Computed values

formula & symmetry & system & method & remark & result \\
\hline
orthorhombic In₃NAs₂ & Imm2 & - & r2SCAN meta-GGA & - & lattice parameter a 4.039 Å; length of lattice vector b 12.26 Å; lattice parameter c 5.677 Å; mass per unit volume 6.005 g/cc; ⟨dNN⟩ 2.336 Å \\
rhombohedral CaEuNBr & R3m & - & r2SCAN meta-GGA & - & distance between the nearest calcium and nitrogen atoms 2.50 Å; distance between the nearest europium and nitrogen atoms 2.52 Å; distance between the nearest calcium and bromine atoms 3.05 Å \\
tetragonal LaCoSiP & P4/nmm & in the LaIrSiP lattice & r2SCAN meta-GGA & - & isotropic aggregate VS 2.898 km/s; Debye temperature derived from elastic moduli 351.4 K \\
tetragonal RbLiS & P4/nmm & electrons & r2SCAN + spin-orbit coupling & - & thermoelectric power (TEP) at 900 K with doping of 1e+18 per cubic centimetre -510 uV/K; thermoelectric power (TEP) at 900 K with doping of 1e+19 per cubic centimetre -315 uV/K; thermoelectric power (TEP) at 900 K with doping of 1e+20 per cubic centimetre -142 uV/K \\
hexagonal AgZn₃Ga₃ & P6₃/m & - & r2SCAN meta-GGA & - & σ_abs/V for a small spherical nanoparticle in water at λ = 400–700 nm 4.0 μm²/μm³; σ_abs/V for a small spherical nanoparticle in water at λ = 700–1350 nm 0.98 μm²/μm³ \\
tetragonal CuPN₂ & I4̄2d & - & DD-RSH-CAM with spin-orbit coupling & - & computed E_gap 4.12 eV \\
trigonal Zr₃SSe₃Te₂ & P3m1 & - & r2SCAN meta-GGA & doubtful: it includes the strain energy of another functional's geometry & formation energy per atom -1.44 eV atom⁻¹ \\
trigonal KMnInF₆ & P3̄1c & - & r2SCAN+U & - & μ0M 0.38 T \\